| formula | space group | theory | remark | result |
|---|---|---|---|---|
| Al$_{6}$GaBN$_{8}$ | P3m1, no. 156 | HSE | - | unit-cell volume 159.5 Å³; number of formula units Z 1 |
| W2S3Te | Pm | rev-vdW-DF2 | - | volume of the conventional unit cell 122.3 Å³; number of formula units Z 1 |
| Ga$_{4}$HgAs$_{4}$Se | Imm2, no. 44 | r2SCAN+rVV10 | - | unit cell volume (20 atoms) 471.8 Å³ |
| SnSiO$_{4}$ | I$\bar{4}$, no. 82 | GGA-PBE | - | volume of the conventional unit cell 219.6 Å³; number of atoms in the cell 12; volume per atom 18.30 Å³ |
| Sn$_{4}$Te$_{3}$Se | Pm$\bar{3}$m, no. 221 | rMS-RPBEl | - | volume of the unit cell 245.9 Å³; number of formula units Z 1; volume per atom 30.74 Å³ |
| Zn$_{4}$CdSe$_{4}$S | Imm2, no. 44 | r²SCAN | - | unit cell volume 463.6 Å³; number of atoms in the cell 20; volume per atom 23.18 Å³ |
| HgSe | I4/mmm | r²SCAN | doubtful: it relaxed to a cell whose proportions differ from the given one's by over 8% | cell volume V 210.5 Å³; number of formula units Z 4; volume per atom 26.31 Å³ |
| Ba2LaNbO6 | C2/m | PET-OMAD-S (machine-learned potential) | - | volume of the conventional unit cell (20 atoms) 321.6 Å³ |